Computed values

1. CdHg₂Se₅Zn₂ (space group #44): r2SCAN+rVV10 conventional cell volume 521.9 Å³, number of atoms in the cell 20, volume per atom 26.09 Å³
2. Si₂Th₃ (space group #127): LAK unit cell volume 267.1 Å³, number of formula units Z 2
3. O₄SnZr (space group #14): PET-OMAD-S (machine-learned potential) unit cell volume 149.6 Å³, number of formula units Z 2, volume per atom 12.47 Å³
4. half-Heusler LiMgSb: r²SCAN volume of the unit cell 291.8 Å³, number of formula units Z 4
5. CuIn₄MnSe₈ (space group #160): HSE conventional cell volume (hexagonal axes, Z = 3) 1044 Å³
6. Mg4RhPtGe2 (space group P-6m2): r²SCAN unit cell volume (8 atoms) 139.4 Å³, volume per atom 17.43 Å³
7. AsGa (space group #194): PBEsol+D3(BJ) cell volume 72.60 Å³, number of formula units Z 2, volume per atom 18.15 Å³
8. Be2CdZn2Te5 (space group R3m): r2SCAN+SOC unit cell volume (hexagonal axes, 30 atoms) 822.5 Å³, volume per atom 27.42 Å³
9. Ge₂PbTe₄Tl₂ (space group #12): SevenNet-0 (machine-learned potential) cell volume 595.8 Å³, number of atoms in the cell 18, volume per atom 33.10 Å³
10. CdAsS2Br (space group C2/m): GGA-PBEsol unit-cell volume 453.6 Å³, number of formula units Z 4
11. Au₂InMgSn (space group #187): MACE-MPA-0 (machine-learned potential) unit cell volume 234.2 Å³, number of formula units Z 2, volume per atom 23.42 Å³
12. As₆Ga₇N (space group #160): r²SCAN conventional cell volume (hexagonal axes) 885.8 Å³, number of formula units Z 3